Within r2SCAN, rhombohedral N2 Sc1 Ti1 [R-3m] is found to have a vibrational contribution to the free energy at 50 K of 73 meV per atom, a vibrational contribution to the free energy at 100 K of 73 meV per atom, a vibrational contribution to the free energy at 200 K of 68 meV per atom, a vibrational contribution to the free energy at 298 K of 56 meV per atom, a vibrational contribution to the free energy at 600 K of -14 meV per atom and a vibrational contribution to the free energy at 1000 K of -162 meV per atom.

Rb2V3O8 [P4bm] was studied in r2SCAN+U, where its average self-force constant of Rb equals 34 N/m, its average self-force constant of V equals 718 N/m and its average self-force constant of O equals 252 N/m.

Within r2SCAN, tetragonal As2 Ca4 N1 [I4/mmm] is found to have a free-carrier plasma frequency of 2.42 eV, an RMS Fermi velocity of 3.48 ×10⁵ m/s, an electrical resistivity times electron MFP of 30.7 ×10⁻¹⁶ Ω m², a smallest principal plasma frequency of 1.94 eV, a maximum plasma frequency of 2.63 eV and a product of bulk resistivity and mean free path (ρ0λ) along the optimal axis of 26.4 ×10⁻¹⁶ Ω m².

orthorhombic BaCuCmS3 [Cmcm] was studied in r2SCAN, where its convex hull distance ΔE_hull equals 0.0 meV per atom, its cohesive energy per atom equals 5.01 eV atom⁻¹, its density equals 6.30 g/cm³, its net magnetic moment equals 0.00 μB per formula unit and its ΔEf with SOC equals -1.906 eV atom⁻¹.